First-principles data

At the r2SCAN+U level, FrCrV2O7 (P2/c) shows a ⟨μ$_{spin}$(Cr)⟩ including induced moments of 3 Bohr magnetons.
According to r2SCAN, Al$_2$ZnCr (No. 119) (remark: With all its spins parallel, the crystal lies 39 meV per spin above this order in r2SCAN, which is far less than in the model. So its spins don't follow the model, and none of these values can be relied on) has a ⟨μ$_{spin}$(Cr)⟩ including induced moments of 2.84 Bohr magnetons.